DFT results

## Ta3W2Mo (P2/m)
hybrid DFT (HSE06) results
cell volume (6 atoms): 100.4 Å³
volume per atom: 16.74 Å³

## HgMo2Te4 (R-3m)
r²SCAN+rVV10 results
cell volume (hexagonal axes, Z = 3): 552.7 Å³
volume per atom: 26.32 Å³

## rhombohedral In<sub>4</sub>AlN<sub>2</sub>Sb<sub>3</sub> (R3m, rhombohedral)
hybrid DFT (HSE06) results
cell volume (hexagonal axes): 751.9 Å³
number of atoms in the cell: 30

## SnPtSe4 (C2/m)
rev-vdW-DF2 results
cell volume (24 atoms): 560.8 Å³

## Ba2SrMgS4 (P2/m)
DFT (r2SCAN) results
cell volume: 221.0 Å³
number of atoms in the cell: 8

## monoclinic HfZrS<sub>4</sub> (C2/m, monoclinic)
DFT (LDA) results
cell volume: 257.6 Å³
number of formula units Z: 2

## Ti2NbAl2 (Pnma)
DFT (r2SCAN) results
cell volume (20 atoms): 329.4 Å³
volume per atom: 16.47 Å³

## trigonal In<sub>3</sub>Al<sub>2</sub>GaP<sub>3</sub>As<sub>3</sub> (P31m, trigonal)
PBE+D3(BJ) results
cell volume (12 atoms): 289.1 Å³